Simulation summary

CaPb3 intermetallic (No. 221)
functional: r2SCAN meta-GGA
remark: doubtful: it includes the strain energy of another functional's geometry
E_f: -0.4 eV per atom

copper bromide CuBr (No. 186)
functional: TPSS
me*: 0.17 mₑ
measured: CuBr (zinc blende, F-43m): electron mass = 0.21 m_e

thallium iron chromium oxide TlFeCr2O8 (No. 12)
functional: r2SCAN+U
volume: 16 Å3/atom

scandium tantalum aluminum carbide ScTaAlC (No. 186)
functional: DFT (PBE)
ρ: 7.01 g cm⁻³
decomposition energy ΔEd (compound minus competing phases): 12 meV per atom
crystal binding energy relative to isolated atoms: 6.46 eV per atom
DOS at the Fermi level: 0.29 per eV per atom

K2Ga2As2O7 (R-3m)
functional: r2SCAN meta-GGA
E_f: -1.8 eV per atom

tantalum oxide TaO2 (No. 14)
functional: r2SCAN meta-GGA
ρ: 10.11 g cm⁻³
decomposition energy ΔEd (compound minus competing phases): 40 meV per atom
crystal binding energy relative to isolated atoms: 7.40 eV per atom
measured: TaO2 (phase not stated): density = 10 g/cm³ (tetragonal)

antifluorite Rb2S (Fm-3m), at 4 GPa
functional: DFT-LDA
lowest zone-centre optic mode frequency (negative when imaginary): 104.8 cm⁻¹
mean high-frequency relative permittivity: 3.542
static refractive index n(0) averaged over directions: 1.882
Δn (ne − no): 0.000

niobium indium carbide Nb2In7C (No. 166), wavelength: 633, thickness: 10
functional: PBEsol, for the best-conducting or the mean polarisation
energy of the first plasmon for the polarisation of highest conductivity or averaged over polarisations: 12.80 eV

Li3As (P63/mmc), on the lattice of Li3P
functional: TASK
calculated smallest direct gap: 3.161 eV

Y2Au (Pnma)
functional: r2SCAN meta-GGA
ρ: 7.85 g cm⁻³
decomposition energy ΔEd (compound minus competing phases): -47 meV per atom
crystal binding energy relative to isolated atoms: 4.60 eV per atom
DOS at the Fermi level: 0.84 per eV per atom

CuPt-ordered Ga2PAs (No. 160)
functional: PET-OMat-S (machine-learned potential)
lowest zone-centre optic mode frequency (negative when imaginary): 65.54 cm⁻¹

Sr2Mg(BO3)2 (No. 12)
functional: r2SCAN+rVV10
ρ: 4.29 g cm⁻³
decomposition energy ΔEd (compound minus competing phases): -35 meV per atom
crystal binding energy relative to isolated atoms: 6.33 eV per atom

DyWN2 (C2/m)
functional: r2SCAN meta-GGA
decomposition energy ΔEd (compound minus competing phases): -19 meV per atom
DOS at the Fermi level: 0.05 per eV per atom

KNa2Pb (Fm-3m)
functional: r2SCAN meta-GGA
ρ: 3.74 g cm⁻³
crystal binding energy relative to isolated atoms: 1.64 eV per atom

calcium lutetium oxide Ca2Lu2O5 (No. 12)
functional: HSE06 hybrid DFT
calculated min. direct gap: 5.09 eV

Hg5SCl4 (No. 2)
functional: r2SCAN+rVV10
ρ: 7.41 g cm⁻³
decomposition energy ΔEd (compound minus competing phases): 16 meV per atom
crystal binding energy relative to isolated atoms: 1.83 eV per atom

Na- and Sb-doped SnS (N_Na = 10^20.1 cm⁻³, N_Sb = 10^19.8 cm⁻³, T_growth = 420 °C, anion share = 1)
functional: VASP (PBEsol with hybrid band edges)
remark: in holes, at the solubility limit
log10 of the doping limit in cm⁻³: 19.97

ZB InP, at 8 gigapascals
functional: DFT (PBEsol)
hole effective mass mh* harmonically averaged over directions: 0.168 mₑ
GH: 30.28 GPa
polycrystalline Young's modulus (Hill): 82.64 GPa
second-order elastic constant C11: 126.0 GPa
second-order elastic constant C12: 89.49 GPa
measured: InP (F-43m) at ambient pressure: hole mass = 0.4 m_e (averaged), shear modulus = 33 GPa, Young's modulus = 86 GPa, C11 = 102.2 GPa (single crystal, 298 K), C12 = 57.6 GPa (single crystal, 298 K)

scandium gallium nitride ScGaN2 (No. 166), at the lattice parameters of ScInN2
functional: r2SCAN+rVV10
calculated smallest direct gap: 2.197 eV

CaLa2Si2Te2 (No. 164)
functional: r2SCAN meta-GGA
volume: 28 Å3/atom

TaWS4 (Cm), sheet, 2 layers
functional: PBE+D3(BJ)
energy of cleavage: 0.6 J/m^2

C14 Laves phase ScTc2 (P63/mmc)
functional: r2SCAN meta-GGA
ρ: 7.95 g cm⁻³
crystal binding energy relative to isolated atoms: 5.84 eV per atom
DOS at the Fermi level: 1.05 per eV per atom

Cs2CeAt6 (No. 186)
functional: r2SCAN+rVV10
volume: 49 Å3/atom

ScYAlN3 (P3m1)
functional: DFT (PBEsol)
calculated energy gap: 0.2 eV

lithium calcium tin telluride Li4CaSn4Te7 (No. 164)
functional: r2SCAN+rVV10
E_f: -0.8 eV per atom

Ba2SrTeO6 (No. 148)
functional: r2SCAN+rVV10
ρ: 6.19 g cm⁻³
decomposition energy ΔEd (compound minus competing phases): -58 meV per atom
crystal binding energy relative to isolated atoms: 5.24 eV per atom

Cu2ZnGeTe4 (No. 121)
functional: HSE06 hybrid DFT
E_f: -0.3 eV per atom

tantalum tungsten nickel silicide Ta3W2NiSi3 (No. 38)
functional: r2SCAN with spin-orbit coupling
average spin splitting at the Fermi level (r2SCAN): 84 meV

sodium lithium chloride NaLi3Cl4 (No. 221)
functional: PBE+D4
calculated energy gap: 5.8 eV

silver copper selenide AgCuSe (No. 63)
functional: HSE06 hybrid DFT
calculated energy gap: 0.8 eV

GeMe(OMe)2(NHMe), 200 °C
functional: B3LYP-D3(BJ) saddle energies with OrbMol vibrations in transition-state theory and a hole-coating simulation
common logarithm of the pressure–time product needed to coat the hole, in Pa·s: 2.15

potassium lithium indium arsenide KLi2In2As3 (No. 115)
functional: r2SCAN meta-GGA
volume: 25 Å3/atom